Simulation summary

formula & space group & case & method & result & measured \\
\hline
Mn2FeGe & P4/mmm & - & r2SCAN meta-GGA & theoretical density 7.53 g/cm³; ΔE vs. competing phases 28 meV/atom; atomisation energy per atom 3.86 eV per atom; electronic DOS g(E$_{F}$) 0.59 per eV per atom & - \\
NiMnTcO$_{4}$ & Imma, No. 74 & - & r2SCAN+U & theoretical density 5.75 g/cm³; ΔE vs. competing phases -7 meV/atom & - \\
NbSeCl & R3m, No. 160 & - & r2SCAN meta-GGA & theoretical density 5.22 g/cm³; ΔE vs. competing phases 23 meV/atom; atomisation energy per atom 4.70 eV per atom & - \\
ScTiFe$_{2}$Si$_{2}$ & Pmn2$_{1}$, No. 31 & - & GGA-PBE & theoretical density 5.19 g/cm³; ΔE vs. competing phases 49 meV/atom; atomisation energy per atom 5.42 eV per atom; electronic DOS g(E$_{F}$) 0.61 per eV per atom & - \\
KLa$_{2}$TaO$_{6}$ & P2$_{1}$/c, No. 14 & - & r2SCAN meta-GGA & theoretical density 6.36 g/cm³; atomisation energy per atom 6.66 eV per atom & - \\
RhRuTcO6 & P42nm & - & r2SCAN meta-GGA & theoretical density 6.91 g/cm³; ΔE vs. competing phases -11 meV/atom; atomisation energy per atom 5.20 eV per atom; electronic DOS g(E$_{F}$) 0.32 per eV per atom & - \\
T2-Ta$_{5}$SiB$_{2}$ & - & - & GGA-PBE & theoretical density 14.03 g/cm³; atomisation energy per atom 7.89 eV per atom; electronic DOS g(E$_{F}$) 0.33 per eV per atom & - \\
MoTe$_{2}$ & P6$_{3}$/mmc, No. 194 & - & r2SCAN+rVV10 & theoretical density 7.21 g/cm³; ΔE vs. competing phases 17 meV/atom; atomisation energy per atom 3.96 eV per atom & MoTe2 (hexagonal, P63/mmc): density = 7.7 g/cm³ (298 K) \\
Fe$_{2}$O$_{3}$ & Cc, No. 9 & - & r2SCAN+U & theoretical density 4.96 g/cm³ & Fe2O3 (hexagonal, R-3c): density = 5.24 g/cm³ \\
cubic Laves phase NdIr$_{2}$ & - & - & GGA-PBE & theoretical density 15.43 g/cm³; electronic DOS g(E$_{F}$) 0.47 per eV per atom & - \\
NaCl-type NaBr & - & -1.5% biaxial strain in the (110) plane & r2SCAN meta-GGA & theoretical density 3.346 g/cm³; mean nearest-neighbour (NN) spacing 2.921 Å; shortest Br–neighbor distance in the first coordination shell 2.921 Å; maximum distance from Br to its first-shell neighbors 2.957 Å & unstrained NaBr (rock salt, Fm-3m): density = 3.203 g/cm³ (298 K, X-ray density) \\
BaGeO$_{3}$ & R$\bar{3}$, No. 148 & - & vdW-DF3-opt2 & theoretical density 6.04 g/cm³; ΔE vs. competing phases 187 meV/atom & BaGeO3 (hexagonal): density = 4.73 g/cm³ \\